First-principles data

At the r2SCAN+SOC level, FeCoIrAl (F-43m, No. 216) shows a spin-only saturation magnetization μ₀M_s of 1.15 T.